Calculated properties

When cubic BAsO₄ (space group F-43m, No. 216) is calculated with WC, the unit-cell volume (Z = 4) is 381.8 Å³.
When 3C-GaP is calculated with AFQMC, the cell volume is 160.8 Å³ and the number of formula units Z is 4.
We ran r2SCAN on orthorhombic ScRhSi₂ (space group Pnma, No. 62) and found that its volume of the unit cell (16 atoms) is 241.8 Å³.
We ran MACE-MPA-0 (machine-learned potential) on orthorhombic Ni₂CuAl (space group Pmmm, No. 47) and found that its unit cell volume is 46.80 Å³ and its number of atoms in the cell is 4.
We ran PET-OMat-S (machine-learned potential) on Ga5Al3As8 (space group P3m1) and found that its unit-cell volume (16 atoms) is 379.3 Å³ and its volume per atom is 23.70 Å³.
We ran r²SCAN+D3(BJ)-ATM on tetragonal MgIn₂SnN₄ (space group I-42m, No. 121) and found that its unit-cell volume (16 atoms) is 234.6 Å³.
We ran SevenNet-0+D3(BJ) (machine-learned potential) on rhombohedral CdMnSe₂ (space group R3m, No. 160) (remark: not the ground state) and found that its cell volume (hexagonal axes) is 321.1 Å³ and its number of formula units Z is 3.
We ran PBEsol on cubic Ti₂B (space group Fd-3m, No. 227) and found that its cell volume (48 atoms) is 677.2 Å³.
We ran TM on tetragonal WRuAl (space group I4mm, No. 107) and found that its cell volume V is 85.13 Å³ and its number of formula units Z is 2.
When BaInCuTe2Se (space group Cmc21) is calculated with PET-OMat-S (machine-learned potential), the unit cell volume is 713.4 Å³ and the number of formula units Z is 4.
We ran PBE on rhombohedral Mn₂Ag₄GaSi (space group R-3m, No. 166) and found that its cell volume (hexagonal axes, Z = 3) is 394.4 Å³.
When cubic Eu₄PdSn (space group F-43m, No. 216) is calculated with PBE+U, the volume of the conventional unit cell (96 atoms) is 3231 Å³ and the volume per atom is 33.66 Å³.
We ran LDA on ReO3-type WO₃ (remark: doubtful) and found that its cell volume V is 53.31 Å³ and its number of atoms in the cell is 4.
When triclinic C₁₆H₄Cl₄N₄ (space group P-1, No. 2) is calculated with rVV10, the unit-cell volume is 347.2 Å³, the number of formula units Z is 1 and the volume per atom is 12.40 Å³.
When Sr2CdSeO6 (space group Fm-3m) is calculated with BEEF-vdW, the unit cell volume is 538.7 Å³ and the number of formula units Z is 4.
We ran r²SCAN+rVV10 on monoclinic ZrSnS₄ (space group P2/m, No. 10) and found that its unit cell volume (6 atoms) is 138.8 Å³.